Simulation summary

r2SCAN+rVV10 gives Rb3CaY3Te7 (space group R3m) a mass that the first step gives off as Te of 29.6 %.